Calculated properties

r²SCAN+rVV10 run on La3SnO in #12 finished: reflectance (λ = 450 nm) = 45 %, reflectance (λ = 550 nm) = 47 %, reflectance (λ = 633 nm) = 48 %, reflectance (λ = 650 nm) = 49 %
r²SCAN+rVV10 run on Ce3Pt3Bi4 in #220 finished: formation energy per atom = -1.0 eV atom⁻¹
DFT-r2SCAN run on Sr2MnHfS5 in #36, at 600 K finished: lattice thermal conductivity along the a axis within a single 100 nm grain = 1.2 W/m·K, b-axis κph within one 100 nm crystallite = 0.54 W/m·K, c-axis lattice thermal conductivity of a single 100 nm grain = 0.47 W/m·K
DFT-r2SCAN run on SrZn2Al2 in I4/mmm finished: elastic stiffness C11 = 113 GPa, elastic stiffness C12 = 14.4 GPa, elastic stiffness C13 = 40.5 GPa, elastic stiffness C33 = 97.9 GPa, elastic stiffness C44 = 25.7 GPa, elastic stiffness C66 = 29.3 GPa
r²SCAN+U run on Ce8Pt2ZrO20 in #1, (310) surface plane, on: cation (remark: with the H2O split) finished: E_ads(H2O) on a metal or metalloid ion = -1.85 eV, cation-site adsorption energy of H2O relative to that of NH3 = 0.45 eV
DFT-r2SCAN run on RbLiF3 in #14 finished: Vzz(Rb) = -3.80 ×10²¹ V/m², quadrupole asymmetry parameter for rubidium = 0.51, absolute value of eQV_zz/h at the rubidium nucleus = 12.3 MHz, frequency of the uppermost Rb NQR line = 6.39 MHz, Vzz(Li) = -0.097 ×10²¹ V/m², quadrupole asymmetry parameter for lithium = 0.70
DFT-r2SCAN run on Mn2VAl in #225, (110) surface plane, top layer Mn2VAl, then Mn2VAl finished: local moment on the manganese atoms nearest the surface = 3.71 Bohr magnetons, local moment on the vanadium atoms nearest the surface = 2.19 Bohr magnetons
DFT-r2SCAN run on MgGa2 in #55 finished: elastic stiffness C11 = 92.7 GPa, elastic stiffness C12 = 39.2 GPa, elastic stiffness C13 = 46.6 GPa, elastic stiffness C22 = 116 GPa, elastic stiffness C23 = 31.0 GPa, elastic stiffness C33 = 108 GPa
DFT-r2SCAN run on sodium hydrazinidoborane (NaBN2H6) in #14 (remark: without LO-TO splitting) finished: highest phonon wavenumber at q = 0 (without LO–TO splitting) = 3489 cm^-1
DFT-PBEsol run on MgCu2GeTe4 in #121, at 2 GPa finished: frequency of the lowest Γ-point optical mode (negative values denote imaginary frequencies) = 34.66 cm^-1
DFT-r2SCAN run on La6NiGe2S14 in #143 finished: electron effective mass = 8.20 mₑ
DFT-r2SCAN run on SrCa2Mg in P4/mmm finished: Vzz(Sr) = -1.86 ×10²¹ V/m², quadrupole asymmetry parameter for strontium = 0.00, absolute value of eQV_zz/h at the strontium nucleus = 13.7 MHz, frequency of the uppermost Sr NQR line = 2.29 MHz, Vzz(Ca) = 0.05 ×10²¹ V/m², quadrupole asymmetry parameter for calcium = 0.00
DFT-r2SCAN run on CaAl6 in #125 finished: imaginary part of the dielectric constant due to interband transitions at 0.5 eV = 111, imaginary part of the dielectric constant due to interband transitions at 0.75 eV = 59, imaginary part of the dielectric constant due to interband transitions at 1 eV = 42, imaginary part of the dielectric constant due to interband transitions at 1.25 eV = 38, imaginary part of the dielectric constant due to interband transitions at 1.5 eV = 26, imaginary part of the dielectric constant due to interband transitions at 2 eV = 33
DFT-HSE06 run on Ba3InNb2O9 in #164 finished: computed band gap = 0.0 eV
DFT-r2SCAN run on Au8Zn2Sb in #12 finished: absorption cross section per unit volume of a small sphere in water from 400 to 700 nm = 16 μm²/μm³, absorption cross section per unit volume of a small sphere in water from 700 to 1350 nm = 2.8 μm²/μm³
DFT-r2SCAN run on Ag5Pb2O6 in #162, (10-10) surface plane, top layer Ag3O2, then Pb finished: E_vac − EF = 5.4 eV
DFT-HSE06 run on RbSbTe2 in #160 finished: computed band gap = 1.0 eV
DFT-HSE06 run on AgCuIn2S4 in #121, Cu vacancy (V_{Cu}) finished: acceptor level (1-/0) above Ev = 0.08 eV, acceptor level (1-/0) below Ec = 1.00 eV
DFT-r2SCAN run on Sc4PbC2S in #187 finished: density of states at the Fermi level with spin-orbit coupling = 0.20 per eV per atom
r²SCAN+U run on Sr3FeGe2O9 in #164 finished: perceptual lightness L* = 38, a* = 0.00, b* value = -14, colour coordinate C* (CIELAB) = 14
SCAN+rVV10 run on AgCuZnSiSe4 in #82 finished: cell volume per atom = 22 A^3/atom
r²SCAN+rVV10 run on inverse perovskite Ca3SnO, no spin finished: mass per unit volume = 3.83 g/cm3, cohesive energy (E_coh) = 4.44 eV atom⁻¹
DFT-r2SCAN run on RbMnZrS3 in #63 finished: closest Mn–S contact distance = 2.33 Å, closest Zr–S contact distance = 2.63 Å, closest Rb–S contact distance = 3.33 Å
DFT-r2SCAN run on Li5SbS in #123 finished: E_hull = 56 meV/atom, cohesive energy (E_coh) = 2.93 eV atom⁻¹, mass per unit volume = 2.66 g/cm3, SOC-corrected formation energy = -1.015 eV atom⁻¹
r²SCAN+rVV10 with HSE06 band edges run on Hg3CdS4 in #31, In incorporated on the Cd sublattice (In_{Cd}), in the growth that favours it most finished: energy of defect formation with the Fermi level at the gap centre = -0.51 eV
DFT-r2SCAN run on Sr5AuZn2 in #140 (remark: metallic, and in good metals electrons carry most of the heat) finished: B/G ratio = 2.22, vl = 2.95 km/s, transverse elastic wave velocity vt = 1.56 km/s, average sound velocity = 1.75 km/s, θ_Debye = 160 K, minimum lattice contribution to the thermal conductivity = 0.32 W/m·K
r²SCAN+rVV10 run on RbNa2P in #59, (011) surface plane finished: surface formation energy = 0.3 J/m2
DFT-r2SCAN run on LaRuSiN in #129 finished: G = 67.4 GPa, elastic modulus = 177 GPa, Poisson's ratio (μ) = 0.31, mass per unit volume = 7.04 g/cm3, bulk modulus = 156 GPa, universal elastic anisotropy index = 0.22
r²SCAN+U run on Na5CoO4 in Pbca finished: VB1–VB2 splitting in the spin channel of the VBM = 0.00 eV
DFT-r2SCAN run on TiPt7Si2 in #139 finished: unscreened free-electron (Drude) plasma energy = 4.16 eV, minimum Drude plasma frequency over polarization directions = 3.45 eV, position of the lowest plasmon resonance = 18.01 eV, solar absorptance of an opaque sample = 41 %, daylight transmittance of a 10 nm film = 14 %, hyperbolic window width = 0.00 eV
r²SCAN+U+rVV10 run on Hg3VS2F6 in #12 finished: average Hg Bader charge = 0.83 e, average V Bader charge = 2.43 e, average S Bader charge = -0.37 e, average F Bader charge = -0.70 e
r²SCAN with HSE06 band edges run on CuAu-ordered GaAlN2, Al on the Ga site (Al_{Ga}), in the growth that favours it most finished: formation energy in the 0 charge state with the Fermi level at the valence band maximum = -0.03 eV